Calculated properties

| Formula | Symmetry | Method | Result |
|---|---|---|---|
| TiPd$_2$In | P6$_3$/mmc | PET-OMat-S (machine-learned potential) | unit cell volume 142.0 Å³; number of formula units Z 2 |
| ZrF$_3$ (zirconium trifluoride) | Pm$\bar{3}$m | PBE | unit cell volume (Z = 1) 76.44 Å³; volume per atom 19.11 Å³ |
| Co$_2$AsTe$_2$ | P6$_3$/mmc | PBEsol | unit cell volume (10 atoms) 182.5 Å³ |
| Ba$_2$C$_3$ | C2/m | r²SCAN+rVV10 | unit cell volume (Z = 2) 202.9 Å³ |